Computed values

Task: estimate the DFT-HSE06 result for Ta3MoN2 in No. 156.
Answer: cell volume 77.97 Å³ and number of formula units Z 1

Task: estimate the PET-MAD-S 1.6 (machine-learned potential) result for B2PN in I-42d.
Answer: cell volume 138.0 Å³ and number of atoms in the cell 16